Simulation summary

Within r²SCAN, the complex formed by Be replacing Ga and Ga on the Sb site in cubic gallium antimonide is found to have a metastable (-1/-2) thermodynamic transition level above the valence band edge of 0.42 eV and a metastable (-2/-3) thermodynamic transition level above the valence band edge of 0.51 eV.